Simulation summary

With DFT-r2SCAN, we obtain for Lu<sub>7</sub>TiNb<sub>8</sub>C<sub>16</sub> in P-1, #2 a density of 9.32 g/cm³, an energy above competing phases of 11 meV/atom, a cohesive energy of 7.20 eV/atom and a states at Fermi level of 0.16 per eV per atom.
Calculations on Sn(SCN)F in Pnma with r2SCAN+rVV10 yield a density of 3.35 g/cm³, an energy above competing phases of 247 meV/atom and a cohesive energy of 4.64 eV/atom.